Simulation summary

- WTeO6 (space group Imma), element: O, face: (1 0 1): r2SCAN+U energy of a vacancy of O in a face 0.17 eV
- GeV<sub>2</sub>MoO<sub>10</sub> (space group P-1): r2SCAN+U energy of a vacancy of O in a face 1.03 eV
- Ta<sub>2</sub>MgO<sub>6</sub> (space group P4<sub>2</sub>/mnm): r²SCAN energy of a vacancy of O in a face 6.26 eV